{"compound": "Ga2 N4 Sr3", "space_group": "Pnna", "method": "r²SCAN", "conventional cell volume [Å³]": 581.4, "number of atoms in the cell": 36}
{"compound": "A15 V3Ge", "method": "OFR2", "conventional cell volume [Å³]": 105.0, "number of atoms in the cell": 8}
{"compound": "F6 Mn1 Ni1 Rb1", "space_group": "Imma", "method": "PBE+U", "conventional cell volume (Z = 4) [Å³]": 566.3}
{"compound": "D019 Mg0.25Cd0.75", "method": "r²SCAN", "conventional cell volume (8 atoms) [Å³]": 168.2, "volume per atom [Å³]": 21.02}
{"compound": "Nb1 Si4 Ta2 W2", "space_group": "C2/m", "method": "PET-OMAD-S (machine-learned potential)", "conventional cell volume (18 atoms) [Å³]": 276.8}
{"compound": "Ga1 Ni4 Sc1", "space_group": "Cmmm", "method": "optB86b-vdW", "conventional cell volume (12 atoms) [Å³]": 157.2}
{"compound": "Fe1 Ga2 Ni9", "space_group": "P4/mmm", "method": "r²SCAN", "conventional cell volume [Å³]": 132.1, "number of formula units Z": 1}
{"compound": "ordered Hf0.8Zr0.2S1.6Te0.4", "space_group": "P3m1", "method": "rVV10", "conventional cell volume (15 atoms) [Å³]": 365.5}
{"compound": "F1 K1 O4 S1 Zn1", "space_group": "C2/c", "method": "BEEF-vdW", "conventional cell volume (32 atoms) [Å³]": 452.9}
{"compound": "Al4 Nb1 Ta3 V4", "space_group": "Pmm2", "method": "SevenNet-0 (machine-learned potential)", "remark": "doubtful: it relaxed to a cell whose proportions differ from the given one's by over 8%", "conventional cell volume [Å³]": 188.2, "number of formula units Z": 1}
{"compound": "Ga1 S3 Sb3 Se1 Te2", "space_group": "Cm", "method": "r2SCAN+D3(BJ)", "conventional cell volume (20 atoms) [Å³]": 535.2}
{"compound": "Al1 Rb1 Sn2 Te6", "space_group": "P1", "method": "r2SCAN+rVV10", "conventional cell volume [Å³]": 376.4, "number of atoms in the cell": 10}
{"compound": "Ca2ZrPbO6", "space_group": "P4/mmm", "method": "PET-OMat-S (machine-learned potential)", "conventional cell volume (10 atoms) [Å³]": 146.7}
{"compound": "Si2 Ta1 Ti1", "space_group": "P4/mmm", "method": "PET-OMat-S (machine-learned potential)", "conventional cell volume [Å³]": 67.32, "number of formula units Z": 1}
{"compound": "Mg3 S2 Te1", "space_group": "P63mc", "method": "HSE06", "conventional cell volume (Z = 2) [Å³]": 310.9}
{"compound": "Pt3Ni7", "space_group": "C2/m", "method": "PET-OMat-S (machine-learned potential)", "conventional cell volume [Å³]": 247.3, "number of atoms in the cell": 20}
{"compound": "CdMgO2", "space_group": "P4/nmm", "method": "r2SCAN+rVV10", "conventional cell volume [Å³]": 103.4, "number of formula units Z": 2}
{"compound": "Au1 Li1 O4 Sr2", "space_group": "P4/mmm", "method": "optB86b-vdW", "conventional cell volume (8 atoms) [Å³]": 111.6, "volume per atom [Å³]": 13.96}
{"compound": "wurtzite CdTe", "space_group": "P63mc", "method": "Stillinger-Weber (force field)", "conventional cell volume [Å³]": 136.0, "number of atoms in the cell": 4}
{"compound": "epsilon-NbN", "space_group": "P63/mmc", "method": "r²SCAN", "conventional cell volume (8 atoms) [Å³]": 86.56, "volume per atom [Å³]": 10.82}
{"compound": "Se4 Te4 Y5", "space_group": "P2/m", "method": "r2SCAN+rVV10", "conventional cell volume (Z = 1) [Å³]": 411.4}
{"compound": "BaSr2Cd", "space_group": "I4/mmm", "method": "r2SCAN+SOC", "conventional cell volume [Å³]": 749.0, "number of formula units Z": 4}
{"compound": "Bi4 P2 Te3", "space_group": "P-3m1", "method": "rev-vdW-DF2", "conventional cell volume [Å³]": 271.9, "number of formula units Z": 1}
{"compound": "Hg2BiBr", "space_group": "R-3m", "method": "MACE-MPA-0 (machine-learned potential)", "conventional cell volume (hexagonal axes) [Å³]": 369.0, "number of formula units Z": 3, "volume per atom [Å³]": 30.75}